Computed values

Task: estimate the TM result for HLuTe (space group P-6m2).
Answer: cell volume V 53.29 Å³, number of atoms in the cell 3 and volume per atom 17.76 Å³

Task: estimate the r2SCAN+D3(BJ) result for Ga2O3 (space group R-3).
Answer: cell volume V (hexagonal axes) 302.6 Å³ and number of formula units Z 6

Task: estimate the r²SCAN result for N2NaV (space group P4/nmm).
Answer: cell volume V (8 atoms) 101.1 Å³ and volume per atom 12.64 Å³

Q: What does r2SCAN+rVV10 give for PbHfCl6 (space group P-31c)?
A: The cell volume V is 445.6 Å³, the number of atoms in the cell is 16 and the volume per atom is 27.85 Å³.

Q: What does PBE give for CuAu-ordered Ga2AsSb (space group P-4m2)?
A: The cell volume V is 107.7 Å³ and the number of formula units Z is 1.

Task: estimate the PBEsol result for Al4CuPt (space group P4/mmm).
Answer: cell volume V 98.61 Å³, number of formula units Z 1 and volume per atom 16.43 Å³

Q: What does rVV10 give for Hf3TeSe2H3I3 (space group Cm)?
A: The cell volume V is 527.5 Å³ and the number of formula units Z is 2.

Q: What does PBE give for B2Ru3U (space group P6/mmm)?
A: The cell volume V (6 atoms) is 77.82 Å³ and the volume per atom is 12.97 Å³.

Q: What does MACE-MPA-0 (machine-learned potential) give for Ba2PtPdSi4 (space group Amm2)?
A: The cell volume V is 361.8 Å³ and the number of atoms in the cell is 16.

Task: estimate the GFN1-xTB (tight binding) result for Ga5InP6 (space group Pmm2).
Answer: cell volume V (Z = 1) 274.7 Å³

Q: What does r2SCAN+D3(BJ) give for AgAuK2S2 (space group C2/m)?
A: The cell volume V is 308.8 Å³ and the number of atoms in the cell is 12.

Task: estimate the PET-OMat-S (machine-learned potential) result for In2Ga3As3Bi2 (space group R3m).
Answer: cell volume V (hexagonal axes, Z = 3) 889.2 Å³